| Crystal | Space group | Case | Functional | Density-of-states mass of the holes by G0W0 [mₑ] |
|---|---|---|---|---|
| ScInTe$_3$ | No. 36 | - | G0W0@r2SCAN, with spin-orbit coupling where it matters, at 300 K | 0.41 |
| ScIn(BO$_3$)$_2$ | No. 148 | - | G0W0@r2SCAN, with spin-orbit coupling where it matters, at 300 K | 4.31 |
| Ga3BN4 | Cm | start: r²SCAN, carriers: holes | G0W0@r2SCAN, with spin-orbit coupling where it matters, at 300 K | 1.15 |